Computed values

* intermetallic ScNiAl2 (Cmcm): DFT (r2SCAN) highest phonon energy 48 meV
* strontium nickel silicide (Sr3Ni2Si3) (Cmcm): DFT (r2SCAN) plasma frequency 3.08 eV, rms Fermi velocity 3.76 ×10⁵ m/s, resistivity times mean free path 21.3 ×10⁻¹⁶ Ω m², lowest plasma frequency 1.51 eV, highest plasma frequency 4.15 eV, resistivity times mean free path along best axis 11.9 ×10⁻¹⁶ Ω m²
* potassium lead uranium chloride (K2PbUCl8) (P2/m): hybrid DFT (HSE06) calculated least direct gap 2.85 eV
* wurtzite GaN (P63mc), Cd on Ga's site next to F on N's site: hybrid DFT (HSE06) binding energy (positive if they attract) (Fermi level at the valence band's top) 1.11 eV, binding energy (positive if they attract) (Fermi level at mid-gap) 1.58 eV, binding energy (positive if they attract) (Fermi level at the conduction band's bottom) 0.79 eV, binding energy (positive if they attract) (between neutral defects) 3.28 eV
* Sb2O5 (C2/c): r2SCAN+U bulk modulus 151 GPa
* MnRh5Zn6 (Immm): DFT (r2SCAN) field gradient Vzz (Mn) 2.02 ×10²¹ V/m², field gradient's asymmetry (Mn) 0.86, quadrupole coupling size (Mn) 16.1 MHz, highest NQR line (Mn) 4.35 MHz
* intermetallic Ni2ZrIn (Pmma): DFT (r2SCAN) plasma frequency 3.65 eV, rms Fermi velocity 4.14 ×10⁵ m/s, resistivity times mean free path 16.3 ×10⁻¹⁶ Ω m², lowest plasma frequency 2.45 eV, highest plasma frequency 4.81 eV, resistivity times mean free path along best axis 9.26 ×10⁻¹⁶ Ω m²
* Y3HfAl8 (R3m): DFT (r2SCAN) calculated band gap with spin-orbit coupling 0.00 eV
* Heusler MnCo2Si (Fm-3m), neutral Si vacancy (VSi), at the Si-rich extreme: DFT (r2SCAN) (remark: ends as Co on Si's site beside a vacancy of Co) unrelaxed formation energy 5.02 eV, change of net moment 2 μB
* scheelite-type ytterbium phosphate: DFT (r2SCAN) distance to the next valence band of its spin 0.00 eV, distance to the valence top of the other spin 0.10 eV
* F-43m AlAs(110) on R-3 ZnSnF6(01-12): r2SCAN+rVV10 with HSE06 band edges valence offset (film less substrate) 4.72 eV, conduction offset (film less substrate) 0.374 eV
* intermetallic Ca3Cu2Zn2Bi4 (P-3m1): hybrid DFT (HSE06) calculated band gap with spin-orbit coupling 0.00 eV